Calculated properties

r2SCAN meta-GGA gives YbPuRu2 [R-3m] a permittivity at 633 nm (ε1) of 6.1 and a permittivity at 633 nm (ε2) of 21.

r2SCAN meta-GGA predicts that tetragonal FeNi₉Si₂ [P4/mmm] has a permittivity at 633 nm (ε1) of -14 and a permittivity at 633 nm (ε2) of 31.